TiAl3-type VPt3 was studied in r2SCAN+D4, where its V spin moment equals 1.34 μB and its Pt spin moment equals 0.09 μB. In experiments on VPt3 (phase not stated), the ordered moment is 1 μB (for V, 1.7 K, atomically ordered).
Within vdW-DF3-opt2, V6O13 [C2/m] is found to have a V spin moment of 0.62 μB and an O spin moment of 0.10 μB.